Calculated properties

The (100) surface of MoZn4In8Sn3P15O (space group Pm) was studied in DFT (r2SCAN), where its specific surface energy equals 0.8 J m-2. ErHfCoSi2 (space group C2/m) (no spin) was studied in DFT (r2SCAN), where its density equals 9.24 g/cm3 and its DOS at EF equals 0.53 per eV per atom. C₁₂H₁₀CdN₆O₃ (space group P1̄, No. 2) was studied in hybrid DFT (HSE06), where its computed electronic band gap equals 4.0 eV. Within r2SCAN+rVV10, Nb₂NiSe₄ (space group P3̄m1, No. 164) is found to have an E_exfol of 26.0 meV/Å². Within r2SCAN+rVV10, CsK3U2Te6 (space group C2/m) is found to have a Fermi-level DOS projected onto U 6d orbitals (per eV per U atom) of 0.051, a Fermi-level DOS projected onto U 5f orbitals (per eV per U atom) of 0.81, a Fermi-level DOS projected onto Te 5s orbitals (per eV per Te atom) of 0.004 and a Fermi-level DOS projected onto Te 5p orbitals (per eV per Te atom) of 0.056. Within DFT (r2SCAN), MoV₂TaC₄ (space group Pmm2, No. 25) is found to have a V/N of 10 Å3/atom. Within DFT (r2SCAN), SrB₄Se₇ (space group Pmn2₁, No. 31) is found to have a rigidity modulus of 40.9 GPa, a Young's modulus E of 98.5 GPa, a Poisson's ratio (μ) of 0.20, a density of 4.89 g/cm3, a bulk modulus of elasticity of 55.2 GPa and a universal elastic anisotropy (AU) of 0.15. Sc₅GaAl₂ (space group I4/mcm, No. 140) was studied in DFT (r2SCAN), where its σ_abs/V for a small spherical nanoparticle in water at λ = 400–700 nm equals 22 μm²/μm³ and its σ_abs/V for a small spherical nanoparticle in water at λ = 700–1350 nm equals 6.1 μm²/μm³. The (171) surface plane of Ti₂CuSi₄ (space group Cmcm, No. 63) was studied in DFT (r2SCAN), where its specific surface energy equals 1.8 J m-2. Within DFT (r2SCAN), SrHOI (space group P6₃mc, No. 186) (at 3 GPa) is found to have a frequency of the lowest Γ-point optical mode (negative values denote imaginary frequencies) of 34.35 cm^-1, an average ε∞ of 3.399, a directionally averaged long-wavelength refractive index of 1.844 and a ne − no of -0.010. Within hybrid DFT (HSE06), CsLiCd₃O₄ (space group Cm, No. 8) is found to have a computed electronic band gap of 2.3 eV. Within r2SCAN+rVV10, R-3c TeO3(01-12) on Pnma Ca2Sn(100) is found to have a W_sep of 7.03 J m-2, a minimum interfacial distance of 2.17 Å and a dipole potential step across the interface of 5.36 eV.